r2SCAN predicts that Sc2Rh4Ga3 [C2/m] has a cell volume (18 atoms) of 272.0 Å³ and a volume per atom of 15.11 Å³.
r²SCAN+rVV10 gives Laves phase Bi2Rb a cell volume (Z = 8) of 872.2 Å³.
r²SCAN+rVV10 predicts that Cr2Y2S5 [#62] has a cell volume (Z = 4) of 707.0 Å³.
r²SCAN+rVV10 gives MnCrF6 [#148] a cell volume (hexagonal axes) of 274.7 Å³ and a number of atoms in the cell of 24.